DFT results

compound, space group, case, functional, remark, result
AlScCO, "P6_3mc, hexagonal", -, r2SCAN meta-GGA, -, density ρ 3.58 g/cm³; signed distance to the hull of all other phases (positive above) -36 meV atom⁻¹; atomisation energy per atom 6.45 eV/atom
La4SSe5, Immm, "neutral La vacancy (next to 6 Se), 30-atom cell", r2SCAN meta-GGA, "doubtful: the moment doesn't fit the electron count, so bands are partly filled on this k-mesh", total magnetization of the cell 0.667 μ_B; highest spin magnetic moment among all atomic sites 0.072 μ_B
Fe2AsP3, "Pm, monoclinic", -, r2SCAN meta-GGA, -, high-frequency relative permittivity 19.3; lattice contribution to the static dielectric constant 12.6; optical index n 4.40; Δn 0.390; optical reflectivity at photon energies below E_g 0.396; electronic polarizability α_e 16.2 Å³ per formula unit
MgGeAs2O8, C2/m, -, MACE-MPA-0 (machine-learned potential), -, max. Γ phonon freq. (computed cell) 903.4 cm⁻¹
BaSrIrGe (barium strontium iridium germanide), "R3m, rhombohedral", -, r2SCAN+rVV10, "metallic, and in good metals electrons carry most of the heat", B/G 3.12; longitudinal elastic wave velocity (v_l) 2.57 km/s; speed of sound (transverse waves) 1.22 km/s; average sound velocity 1.37 km/s; characteristic Debye temperature Θ 125 K; theoretical minimum κ_L 0.26 W/mK
H2SeBr6, C2/c, -, r2SCAN+rVV10, -, E above hull 21 meV atom⁻¹; atomisation energy per atom 1.99 eV/atom; density ρ 3.82 g/cm³
chalcopyrite InCuTe2, -, "Te 3d core level, reference: NiTe2, in space group 164", r2SCAN meta-GGA, -, binding energy E_B (E_VBM = 0) 572.94 eV; core-level shift 0.32 eV; initial-state contribution to the binding energy shift -0.45 eV; screening correction to the initial-state core-level shift 0.77 eV
Cs2SeN2, "R-3m, rhombohedral", -, AM05, -, ΔE_f -0.81 eV/atom